DFT results

Q: What does r²SCAN+rVV10 give for Cu5Se3 [P21]?
A: The unit-cell volume is 1334 Å³, the number of formula units Z is 10 and the volume per atom is 16.67 Å³.